First-principles data

According to r²SCAN, PtNi₄Ca₂Ge₃ [P4̄m2] has a free-carrier plasma frequency of 4.58 eV, a Fermi-surface rms average of v_F of 4.15 ×10⁵ m/s, a resistivity–mean free path product (ρλ) of 10.1 ×10⁻¹⁶ Ω m², a lowest free-carrier plasma energy of 3.22 eV, an ω_p,max of 5.12 eV and a ρ × λ (best axis) of 8.33 ×10⁻¹⁶ Ω m². At the r²SCAN level, Be₁₇Ti₂ [P6₃/mmc] shows a free-carrier plasma frequency of 3.80 eV, a Fermi-surface rms average of v_F of 5.34 ×10⁵ m/s, a resistivity–mean free path product (ρλ) of 19.4 ×10⁻¹⁶ Ω m², a lowest free-carrier plasma energy of 3.54 eV, an ω_p,max of 4.28 eV and a ρ × λ (best axis) of 14.9 ×10⁻¹⁶ Ω m². According to r²SCAN, YSc2Mg [P4/mmm] has a free-carrier plasma frequency of 2.48 eV, a Fermi-surface rms average of v_F of 2.83 ×10⁵ m/s, a resistivity–mean free path product (ρλ) of 24.5 ×10⁻¹⁶ Ω m², a lowest free-carrier plasma energy of 1.45 eV, an ω_p,max of 2.86 eV and a ρ × λ (best axis) of 19.4 ×10⁻¹⁶ Ω m². At the r²SCAN level, HfZrCo [Ima2] shows a free-carrier plasma frequency of 2.56 eV, a Fermi-surface rms average of v_F of 2.47 ×10⁵ m/s, a resistivity–mean free path product (ρλ) of 19.6 ×10⁻¹⁶ Ω m², a lowest free-carrier plasma energy of 2.54 eV, an ω_p,max of 2.60 eV and a ρ × λ (best axis) of 18.8 ×10⁻¹⁶ Ω m².